r²SCAN predicts that Al3Cu2PdZrHf2 [Amm2] has a Hf-5d N(EF) per eV per Hf atom of 0.69, a Zr-4d N(EF) per eV per Zr atom of 0.76, a Pd-4d N(EF) per eV per Pd atom of 0.10, a Cu-3d N(EF) per eV per Cu atom of 0.15 and an Al-3p N(EF) per eV per Al atom of 0.20.
r2SCAN+rVV10 predicts that La6GeAs3S2 [C2/m] has a S-3p N(EF) per eV per S atom of 0.031.
r²SCAN gives W2Hf2C3 [C2/m] a Hf-5d N(EF) per eV per Hf atom of 0.30, a W-5d N(EF) per eV per W atom of 0.72 and a C-2p N(EF) per eV per C atom of 0.13.
r²SCAN gives LuBa2O4 [I4/mmm] a Ba-5d N(EF) per eV per Ba atom of 0.055, a Lu-5d N(EF) per eV per Lu atom of 0.027, a Lu-4f N(EF) per eV per Lu atom of 0.53 and an O-2p N(EF) per eV per O atom of 0.85.
r²SCAN gives Zr2Fe2Ni5 [C2/m] a Zr-4d N(EF) per eV per Zr atom of 0.63, a Fe-3d N(EF) per eV per Fe atom of 0.53 and a Ni-3d N(EF) per eV per Ni atom of 0.37.
r²SCAN gives Al3Ca5 [I4/mcm] a Ca-3d N(EF) per eV per Ca atom of 0.38 and an Al-3p N(EF) per eV per Al atom of 0.77.
r²SCAN gives TaNi2Cu [Pmmn] a Ta-5d N(EF) per eV per Ta atom of 0.78, a Ni-3d N(EF) per eV per Ni atom of 0.40 and a Cu-3d N(EF) per eV per Cu atom of 0.12.
r²SCAN gives Ga5WTi6 [C2/m] a Ti-3d N(EF) per eV per Ti atom of 1.18, a W-5d N(EF) per eV per W atom of 0.39, a Ga-4s N(EF) per eV per Ga atom of 0.015 and a Ga-4p N(EF) per eV per Ga atom of 0.17.
r²SCAN gives In5CuPtLa [Imm2] a La-5d N(EF) per eV per La atom of 0.57, a La-4f N(EF) per eV per La atom of 0.13, a Pt-5d N(EF) per eV per Pt atom of 0.17, a Cu-3d N(EF) per eV per Cu atom of 0.083, an In-5s N(EF) per eV per In atom of 0.063 and an In-5p N(EF) per eV per In atom of 0.24.
r²SCAN predicts that Co5Fe2Hf2 [Fmmm] has a Hf-5d N(EF) per eV per Hf atom of 0.55, a Fe-3d N(EF) per eV per Fe atom of 0.45 and a Co-3d N(EF) per eV per Co atom of 0.65.
r²SCAN gives FeIr2 [Cmcm] a Fe-3d N(EF) per eV per Fe atom of 0.60 and an Ir-5d N(EF) per eV per Ir atom of 0.86.
r²SCAN gives InCo4Ho7Ge12 [P4/m] a Ho-5d N(EF) per eV per Ho atom of 0.44, a Co-3d N(EF) per eV per Co atom of 0.88, an In-5s N(EF) per eV per In atom of 0.016, an In-5p N(EF) per eV per In atom of 0.12, a Ge-4s N(EF) per eV per Ge atom of 0.032 and a Ge-4p N(EF) per eV per Ge atom of 0.21.